Ir5Zn2SiB2 (No. 127) / r2SCAN / field gradient Vzz (Zn): 3.26 ×10²¹ V/m² / field gradient's asymmetry (Zn): 0.52 / quadrupole coupling size (Zn): 9.61 MHz / highest NQR line (Zn): 2.75 MHz / field gradient Vzz (Si): 3.15 ×10²¹ V/m² / field gradient's asymmetry (Si): 0.00
YNbN2 (No. 194), at T = 300 K / r2SCAN / median free path (heat carriers): 160 nm / median speed (heat carriers): 3.5 km/s / median lifetime (heat carriers): 44 ps
Fe2Se3S (No. 6) / r2SCAN / formation energy: -0.33 eV per atom
Sr6RhSb2 (No. 189) / r2SCAN+rVV10 / density: 4.64 g/cm³
MnFe (No. 65), +2.4% equibiaxial strain in (010), other strain components zero / HSE12s / density of states within about 0.2 eV of the Fermi level: 0.383 states/eV per atom / spin polarisation near the Fermi level: -55.26 % / largest spin moment on one atom: 3.814 μB
2H-WSe2 (P63/mmc), interstitial H next to interstitial H / HSE06 / metastable transition level above valence band (+2/+1): 0.85 eV / metastable transition level below conduction band (+2/+1): 0.60 eV
NiGeS (P213), temperature: 300 / r2SCAN+rVV10 / lattice thermal conductivity along c at 300 K by the Boltzmann equation in r2SCAN: 18.76 W/(m K)
Ti4C2SbAs (No. 187) / r2SCAN / states at Fermi level with spin-orbit coupling: 0.55 per eV per atom
Sr2Ir2GaSn3 (Cm) / r2SCAN / elastic constant (C46): -1.4 GPa
W (Pm-3n), Mg substituting for W (12-fold site), 1 in 32 / HSE06 / density of states within about 0.4 eV of the Fermi level: 0.343 states/eV per atom
C49 HfGe2, +1.5% isotropic strain within the (001) plane / HSE06 / computed band gap: 0.00 eV; vs lab value: unstrained HfGe2 (Cmcm): band gap 0 eV (a metal, no gap)
AgHg2GaS4 (No. 121), bands: hse06, direction: fastest, kelvin: 300, field: 100, length: 50 / ensemble Monte Carlo (on r2SCAN's valleys corrected by HSE06) / maximum drift velocity of electrons: 1.91 10⁷ cm/s / field at which electrons reach 90% of their maximum velocity: 28 kV/cm / field at the electrons' peak velocity: 37 kV/cm / fall of the electrons' velocity between the field of its maximum and twice that field: 29 % / drift velocity of electrons at 100 kV/cm: 1.14 10⁷ cm/s / mean energy of electrons at 100 kV/cm: 1.142 eV
Co4NiAg (No. 38) / EAM (force field) / shear modulus (Hill average): 50.62 GPa / Young's modulus (Hill average): 136.6 GPa / Poisson's ratio (Hill average): 0.349 / longitudinal speed of sound in a polycrystal: 4.907 km/s / transverse speed of sound in a polycrystal: 2.364 km/s / elastic Debye temperature: 342.8 K
MgZn3O4 (No. 115), +3% isotropic strain within the (001) plane / r2SCAN / strain normal to the (001) plane: -4.973 %
Tl4Sm3ErS8 (R-3m) / r2SCAN+rVV10 / hole mass (in the ab plane): 0.55 m_e / hole mass (along c): 0.21 m_e
AgCrSnSe4 (Imma) / r2SCAN / bulk over shear modulus: 2.68 / longitudinal sound speed: 4.06 km/s / transverse sound speed: 2.03 km/s / mean sound speed: 2.28 km/s / Debye temperature: 235 K / minimum lattice thermal conductivity: 0.55 W/(m K)